Computed values

* CuAu-ordered CuInTe2 (P-4m2): r2SCAN+rVV10 and r2SCAN ⟨ε∞⟩ 11.84; vs lab value: CuInTe2 (I-42d): electronic permittivity 9.3
* GaInAg₂Te₄ (I4̄): r2SCAN+rVV10 and r2SCAN ⟨ε∞⟩ 9.82